Task: estimate the r²SCAN result for GdMnTeO₆ (C2/c, no. 15).
Answer: total magnetic moment 0.00 μB per formula unit

Q: What does GGA-PBE give for NbTaV₂O₈ (Pm, no. 6) (remark: another spin order may be lower)?
A: The net moment is 3.99 μB/formula unit.

Task: estimate the r2SCAN+rVV10 result for La₅RhGa₂ (Pbam, no. 55).
Answer: total spin moment per formula unit 0.00 μB

Q: What does r²SCAN give for MgV2Si4O10F2 (C2/m)?
A: The net magnetic moment is 0.00 μB per formula unit.

Task: estimate the r²SCAN result for WCoIr2 (Cmcm).
Answer: magnetic moment 0.00 μB per formula unit

Task: estimate the r²SCAN result for Ho₃CuGeS₇ (P6₃, no. 173) (remark: 4f moments left out).
Answer: net moment 0.00 μB/formula unit

Q: What does GGA-PBEsol give for Co₅Ir (C2/m, no. 12)?
A: The total magnetic moment per formula unit is 8.06 μB.

Task: estimate the r²SCAN result for SrPa2O6 (I4/mmm).
Answer: total magnetic moment 0.00 μB/formula unit

Task: estimate the r2SCAN+U+rVV10 result for Cs₂CrSnCl₆ (I4/mmm, no. 139).
Answer: total spin moment 0.00 μB per formula unit

Task: estimate the r²SCAN result for Zr₅ZnSb₃ (P6₃/mcm, no. 193).
Answer: magnetic moment 0.00 μB per formula unit

Task: estimate the r2SCAN+rVV10 result for Cd₃ZnSe₄ (P-43m, no. 215).
Answer: magnetic moment 0.00 μB per formula unit

Q: What does GGA-PBEsol give for CrPd2 (Cmcm) (remark: not the ground state)?
A: The magnetic moment is 2.90 μB per formula unit.